Simulation summary

Q: What does r²SCAN give for ZrIn₂MgN₄ (space group Pmn2₁, No. 31)?
A: The volume is 14.8 Å³/atom.

Q: What does r2SCAN+rVV10 give for AlGaMgH₈ (space group P2, No. 3)?
A: The density is 1.97 g/cm³, the energy above competing phases is 66 meV/atom and the cohesive energy is 2.52 eV/atom.

Task: estimate the r2SCAN+U result for Ba3Co2O6(O2) (space group P2/m).
Answer: magnetic moment 0.00 μB/atom

Task: estimate the PBEsol+DMFT at 600 K, paramagnetic result for TcMnO₃ (space group R3c, No. 161) (double counting: following, kelvin: 600).
Answer: paramagnet's gap by DMFT 1.6 eV, paramagnet's largest lasting local moment along one axis by DMFT 4.8 μB and largest instantaneous local moment along one axis by DMFT 4.83 μB

Task: estimate the WC result for boron subphosphide (space group R-3m, No. 166).
Answer: calculated band gap 2.41 eV
Experiment gives it a band gap of 3.4 eV (rhombohedral, 298 K, indirect).

Task: estimate the r2SCAN+U result for SrNiF5 (space group C2/c).
Answer: density 3.77 g/cm³ and energy above competing phases 31 meV/atom

Q: What does r²SCAN give for TaHf₂B₆ (space group P6₃/mmc, No. 194)?
A: The shear modulus is 235.2 GPa and the Young's modulus is 549 GPa.

Task: estimate the r²SCAN result for BiSrBaSbO₆ (space group F-43m, No. 216).
Answer: formation energy -2.18 eV/atom